Formula, Symmetry, Case, Theory, Result
trigonal F6 Li2 V1, "P-31m, no. 162", -, mTASK, magnetic moment 0.1 μB/atom
tetragonal Cu1 Ga1 Mn1 O4 Zn1, "I-4, no. 82", start: HSE06, G0W0 from HSE06, QP energy gap E_g from HSE06-based G0W0 1.06 eV; minimum spin-conserving direct band gap (HSE06+G0W0) 1.09 eV; splitting between majority- and minority-spin conduction band edges in HSE06-based G0W0 0.34 eV; splitting between majority- and minority-spin valence band edges in HSE06-based G0W0 0.00 eV
orthorhombic Al4 Ba1 O7, "Pmn21, no. 31", "point defect F(O), site 4b at 0.13 0.73 0.83", r2SCAN with HSE06 band edges, number of unpaired electrons (q = +1) 0.00; number of unpaired electrons (q = 0) 1; number of unpaired electrons (q = -1) 0.00
orthorhombic Rh5 Zr3, "Cmcm, no. 63", -, r2SCAN, elastic constant C44 61.3 GPa; elastic constant C55 19.8 GPa; elastic constant C66 71.4 GPa